Computed values

formula  space group  system  functional  remark  result
RuIrGaAl  Pmmm  -  r²SCAN  -  unscreened plasma energy of free electrons 6.41 eV; lowest plasmon 20.81 eV; sunlight absorbed by an opaque piece 44 %; daylight through a 10 nm film 41 %; width of hyperbolic range 0.00 eV; mean interband ε2 from 800 to 2500 nm 10
CdB2C2  Pnnm  -  WC  doubtful: the pseudopotential, basis or grid may have caused an error  density of states within about 0.4 eV of the Fermi level 0.213 states/eV per atom
Zr4W2C3P3  C2/c  -  r²SCAN  -  nearest neighbours (W–C) 2.14 Å; nearest neighbours (Zr–C) 2.32 Å; nearest neighbours (W–P) 2.57 Å
CuCoMnSe3  P21/m  -  r2SCAN+rVV10  -  log moment slope with log volume 0.31; hydrostatic bulk modulus 25.3 GPa
rocksalt lanthanum arsenide(110) surface  -  a half-occupied layer of LaAs termination above LaAs  r2SCAN+rVV10  -  surface energy 1.1 J/m2
C4H12N10O8  P-1  -  r2SCAN+rVV10  -  mean Bader charge (C) 1.24 e; mean Bader charge (H) 0.55 e; mean Bader charge (O) -0.72 e; mean Bader charge (N) -0.58 e
beta-magnesium chloride  -  -  r2SCAN + spin-orbit coupling  -  valence spin splitting 0.00 meV; valence spin splitting coefficient α 0.00 eV Å; conduction spin splitting 0.00 meV; conduction spin splitting coefficient α 0.00 eV Å
Ag5RhBr12  C2/m  -  r2SCAN+rVV10  -  states at the Fermi level per eV per atom of its element (Ag 4d) 0.65; states at the Fermi level per eV per atom of its element (Rh 4d) 0.56; states at the Fermi level per eV per atom of its element (Br 4p) 0.74
amorphous tin-antimony-tellurium (13 at.% Sn, 8 at.% Sb and 79 at.% Te)  -  -  r2SCAN+rVV10  a learned potential made the glass  harmonic heat capacity (100 K) 0.171 J/(g K); harmonic heat capacity (150 K) 0.185 J/(g K); harmonic heat capacity (200 K) 0.190 J/(g K); harmonic heat capacity (250 K) 0.193 J/(g K); harmonic heat capacity (300 K) 0.194 J/(g K); harmonic heat capacity (400 K) 0.196 J/(g K)
Au4Al  I4/m  -  r²SCAN  -  mean Bader charge (Au) -0.52 e; mean Bader charge (Al) 2.09 e
filled skutterudite PrRu4As12  -  -  r²SCAN  -  interband ε2 (0.5 eV) 21; interband ε2 (0.75 eV) 6.9; interband ε2 (1 eV) 5.4; interband ε2 (1.25 eV) 6.5; interband ε2 (1.5 eV) 14; interband ε2 (2 eV) 16
YRuSi3  I4mm  spin-orbit: if heavy  linear response in r2SCAN  -  electron-phonon coupling λ 0.60
a-Hf0.7B0.3O1.85 on GaP  -  -  r2SCAN with hybrid band edges  a learned potential made the glass; this method failed its lab check  electron barrier 1.856 eV; hole barrier 2.72 eV
CsLuMnS3  Cmcm  -  r2SCAN+rVV10 shifted to the HSE06 gap  -  refractive index at 589 nm (along a) 2.33; refractive index at 589 nm (along b) 2.14; refractive index at 589 nm (along c) 2.36
LaYO3  Imma  -  HSE06  -  density 5.963 g/cm³; mean distance to the nearest neighbour 2.256 Å; lattice constant a 5.996 Å; lattice constant b 8.675 Å; lattice constant c 5.906 Å; mean distance from the Y site to its 6 nearest neighbours 2.254 Å
SrAu2ZnGa  I-4m2  (100) surface, 8.6 Å film  GGA-PBEsol  -  work function 3.6 eV
barium cobaltite  Cmcm  -  r2SCAN+U  -  calculated band gap 1.1 eV
InGaSTe  Ima2  at 6 GPa  PET-OMat-S (machine-learned potential)  -  volume 24 Å³/atom
Mg3InSn  P21/m  -  r²SCAN  -  electrons per atom (filled shells, Sn 5p) 3.3; band centre from the Fermi level (filled shells, Sn 5p) -2.88 eV
L12 TiCo3  -  -  r²SCAN  doubtful  lowest optical phonon at the zone centre (negative if imaginary) 184.6 cm⁻¹
Lu6WO12  R-3  F substitutional on O (F(O)), site 18f at 0.03 0.22 0.4, in the growth that favours it most  r2SCAN with HSE06 band edges  -  formation energy with Fermi level at valence band top (charge +1) -2.80 eV; formation energy with Fermi level at valence band top (charge 0) 0.71 eV
MgNiBr4  R-3m  -  r2SCAN+U+rVV10  -  magnetisation 0.16 T
Al5P3Se3  Pmm2  electrons in the conduction band  r2SCAN + spin-orbit coupling  -  highest power factor over relaxation time (300 K) 5.9 ×10¹⁰ W/(m K² s); highest power factor over relaxation time (600 K) 19 ×10¹⁰ W/(m K² s); highest power factor over relaxation time (900 K) 35 ×10¹⁰ W/(m K² s)
BiSb7Te12  C2/m  vanadium substitutional on Sb, site 8j at 0.1 0.25 0.81, in the growth that favours it most  r2SCAN+rVV10 with HSE06 band edges  further charges may be stable  formation energy with Fermi level at valence band top (charge -1) 0.47 eV